{"formula": "NaSnN", "sg": "P63mc", "xc": "r²SCAN+rVV10", "cell volume V [Å³]": 103.1, "number of formula units Z": 2}
{"formula": "Li2MgSiSe4", "sg": "Pmn21", "xc": "r²SCAN", "cell volume V [Å³]": 377.9, "number of atoms in the cell": 16}
{"formula": "LaLuCu2O2Te2", "sg": "P4mm", "xc": "HSE", "cell volume V (Z = 1) [Å³]": 155.1}
{"formula": "Hg2TlAlCl4", "sg": "Cm", "xc": "AM05", "remark": "doubtful: it relaxed to a cell whose proportions differ from the given one's by over 8%", "cell volume V (Z = 2) [Å³]": 452.8}
{"formula": "Ti7Fe9Si2", "sg": "R-3m", "xc": "r²SCAN", "cell volume V (hexagonal axes, Z = 3) [Å³]": 716.0, "volume per atom [Å³]": 13.26}
{"formula": "KAlSb4", "sg": "Pnma", "xc": "r²SCAN+rVV10", "cell volume V [Å³]": 787.7, "number of formula units Z": 4}
{"formula": "Mg4RhIn3", "sg": "P4/mmm", "xc": "r²SCAN", "cell volume V [Å³]": 163.9, "number of formula units Z": 1, "volume per atom [Å³]": 20.49}
{"formula": "rutile SnO2", "sg": "P42/mnm", "xc": "HSE", "cell volume V (Z = 2) [Å³]": 72.10}
{"formula": "In2AlGaN4", "sg": "Pm", "xc": "PBEsol+D3", "cell volume V [Å³]": 103.8, "number of atoms in the cell": 8}
{"formula": "K2AuI", "sg": "Fm-3m", "xc": "rSCAN", "cell volume V [Å³]": 562.6, "number of atoms in the cell": 16}
{"formula": "VCrGeC", "sg": "P-3m1", "xc": "GGA-PBEsol", "cell volume V (8 atoms) [Å³]": 89.44}
{"formula": "Na3LiSe2", "sg": "P-4m2", "xc": "BLYP", "cell volume V (6 atoms) [Å³]": 152.5, "volume per atom [Å³]": 25.42}
{"formula": "CsRb3Au4", "sg": "Im-3m", "xc": "r²SCAN", "cell volume V [Å³]": 572.6, "number of formula units Z": 2}
{"formula": "Ba2CuAgGe6", "sg": "Amm2", "xc": "r²SCAN", "cell volume V [Å³]": 442.4, "number of formula units Z": 2}
{"formula": "SnGe", "sg": "P3m1", "xc": "HISS", "cell volume V [Å³]": 222.2, "number of formula units Z": 4}
{"formula": "Cu3Mg2SbO6", "sg": "C2/m", "xc": "r²SCAN+rVV10", "cell volume V (24 atoms) [Å³]": 281.3}